With r2SCAN+U, we obtain for Y2NiTiO6 (P21/c) a rms displacement along one axis at 298 K (Y) of 0.069 Å, a rms displacement along one axis at 298 K (Ni) of 0.062 Å, a rms displacement along one axis at 298 K (Ti) of 0.062 Å and a rms displacement along one axis at 298 K (O) of 0.075 Å. With DFT-r2SCAN, we obtain for CuInSiS4 (I-4) a rms displacement along one axis at 298 K (Cu) of 0.127 Å, a rms displacement along one axis at 298 K (In) of 0.104 Å, a rms displacement along one axis at 298 K (Si) of 0.093 Å and a rms displacement along one axis at 298 K (S) of 0.104 Å. Calculations on Ba3Y(BO3)3 (R-3) with DFT-r2SCAN yield a rms displacement along one axis at 298 K (Ba) of 0.089 Å, a rms displacement along one axis at 298 K (Y) of 0.075 Å, a rms displacement along one axis at 298 K (B) of 0.083 Å and a rms displacement along one axis at 298 K (O) of 0.102 Å. With DFT-r2SCAN, we obtain for AgP2 (silver diphosphide) (P21/c) a rms displacement along one axis at 298 K (Ag) of 0.128 Å and a rms displacement along one axis at 298 K (P) of 0.088 Å. With r2SCAN+U, we obtain for βII-lithium iron silicate a rms displacement along one axis at 298 K (Li) of 0.102 Å, a rms displacement along one axis at 298 K (Fe) of 0.088 Å, a rms displacement along one axis at 298 K (Si) of 0.069 Å and a rms displacement along one axis at 298 K (O) of 0.084 Å. Calculations on Fe2V(PO4)3 (C2/c) with r2SCAN+U yield a rms displacement along one axis at 298 K (Fe) of 0.073 Å, a rms displacement along one axis at 298 K (V) of 0.069 Å, a rms displacement along one axis at 298 K (P) of 0.069 Å and a rms displacement along one axis at 298 K (O) of 0.102 Å. With DFT-r2SCAN, we obtain for NaSr3RhO6 (R-3c) a rms displacement along one axis at 298 K (Na) of 0.095 Å, a rms displacement along one axis at 298 K (Sr) of 0.078 Å, a rms displacement along one axis at 298 K (Rh) of 0.059 Å and a rms displacement along one axis at 298 K (O) of 0.084 Å. Calculations on Fe2VSi (Fm-3m) with DFT-r2SCAN yield a rms displacement along one axis at 298 K (Fe) of 0.060 Å, a rms displacement along one axis at 298 K (V) of 0.056 Å and a rms displacement along one axis at 298 K (Si) of 0.062 Å.